{"compound": "UCsP3O11", "space_group": "P2_1/c", "method": "r2SCAN", "incompressibility [GPa]": 41}
{"compound": "CoFePCl", "space_group": "Pmm2", "method": "r2SCAN+rVV10", "formation energy from the elements [eV per atom]": 0.02}